| compound | space group | case | method | remark | result |
|---|---|---|---|---|---|
| GeAs2O4 | P21/c | Er on Ge's site | r2SCAN with HSE06 band edges | - | number of unpaired electrons outside 4f shells in charge state +1 0.00; number of unpaired electrons outside 4f shells in charge state 0 1; number of unpaired electrons outside 4f shells in charge state -1 0.00 |
| BaTiO3 | C2221 | Sm on Ba's site, site 8c at 0.01 0.33 0.1 | r2SCAN with HSE06 band edges | further charges may be stable | number of unpaired electrons outside 4f shells in charge state +1 0.00; number of unpaired electrons outside 4f shells in charge state 0 1 |
| TmAgSe2 | P212121 | Ag on Tm's site | r2SCAN with HSE06 band edges | further charges may be stable | number of unpaired electrons outside 4f shells in charge state -1 1; number of unpaired electrons outside 4f shells in charge state -2 0.00 |